First-principles data

[r²SCAN] Hf2ReRh [P4/mmm], on the lattice of Hf2MnRh: C13 = 173.1 GPa, C33 = 427.8 GPa, C44 = 97.62 GPa, ν (Hill average) = 0.318, polycrystalline P-wave velocity = 4.991 km s⁻¹, transverse sound velocity vt of the polycrystalline aggregate = 2.579 km s⁻¹
[rVV10] CdGeTe [No. 156]: C13 = 21.64 GPa, C33 = 38.72 GPa, C44 = 18.20 GPa, ν (Hill average) = 0.270, polycrystalline P-wave velocity = 2.746 km s⁻¹, transverse sound velocity vt of the polycrystalline aggregate = 1.542 km s⁻¹
[r²SCAN] Mg2Zn5S7 [No. 160]: C13 = 43.19 GPa, C33 = 136.2 GPa, C44 = 23.62 GPa, ν (Hill average) = 0.320, polycrystalline P-wave velocity = 5.657 km s⁻¹, transverse sound velocity vt of the polycrystalline aggregate = 2.912 km s⁻¹
[GGA-PBEsol] VRu2Si [No. 123]: C13 = 213.2 GPa, C33 = 405.4 GPa, C44 = 138.2 GPa, ν (Hill average) = 0.297, polycrystalline P-wave velocity = 7.024 km s⁻¹, transverse sound velocity vt of the polycrystalline aggregate = 3.773 km s⁻¹
[GGA-PBEsol] PtCu2Al [No. 119]: C13 = 170.7 GPa, C33 = 233.2 GPa, C44 = 79.98 GPa, ν (Hill average) = 0.360, polycrystalline P-wave velocity = 4.837 km s⁻¹, transverse sound velocity vt of the polycrystalline aggregate = 2.261 km s⁻¹
[HSE12] HfTiNbPb [P4mm]: C13 = 89.77 GPa, C33 = 194.1 GPa, C44 = 72.17 GPa, ν (Hill average) = 0.301, polycrystalline P-wave velocity = 4.356 km s⁻¹, transverse sound velocity vt of the polycrystalline aggregate = 2.324 km s⁻¹
[GGA-PBEsol] HfGeS2 [No. 166]: C13 = 21.44 GPa, C33 = 176.1 GPa, C44 = 8.12 GPa, free-carrier plasma energy averaged over all directions = 5.135 eV, unscreened plasma energy in the basal plane = 5.563 eV, c-axis Drude plasma frequency = 4.150 eV
[GGA-PBEsol] FrYS2 [No. 194]: C13 = 26.22 GPa, C33 = 92.50 GPa, C44 = 24.89 GPa, ν (Hill average) = 0.257, polycrystalline P-wave velocity = 3.853 km s⁻¹, transverse sound velocity vt of the polycrystalline aggregate = 2.205 km s⁻¹
[GGA-PBEsol] FeRu3Al4 [No. 123]: C13 = 153.7 GPa, C33 = 321.9 GPa, C44 = 135.4 GPa, max. atomic spin moment ms = 0.936 Bohr magnetons, ν (Hill average) = 0.266, polycrystalline P-wave velocity = 6.792 km s⁻¹
[DFT-LDA] In2SnF4 [No. 139]: C13 = 27.79 GPa, C33 = 48.79 GPa, C44 = 21.40 GPa, ν (Hill average) = 0.307, polycrystalline P-wave velocity = 3.292 km s⁻¹, transverse sound velocity vt of the polycrystalline aggregate = 1.737 km s⁻¹
[GGA-PBEsol] La2FeIr4Ga3 [No. 115] (remark: not the ground state): C13 = 133.5 GPa, C33 = 201.7 GPa, C44 = 37.85 GPa, max. atomic spin moment ms = 2.797 Bohr magnetons, ν (Hill average) = 0.383, polycrystalline P-wave velocity = 4.076 km s⁻¹